Simulation summary

| compound | space group | theory | result |
|---|---|---|---|
| Ba2K2OTe2 | I4/mmm | r²SCAN | E_form -1.86 eV atom⁻¹ |
| BBaRu | P4/nmm | PBEsol | total magnetic moment per atom 0.21 μB/atom |